First-principles data

- ScVCoB6 in Pmma, #51: DFT-r2SCAN highest vibration at Γ, without the longitudinal shift 980 cm⁻¹, lowest optical vibration 200 cm⁻¹, root-mean-square frequency of the vibrations 572 cm⁻¹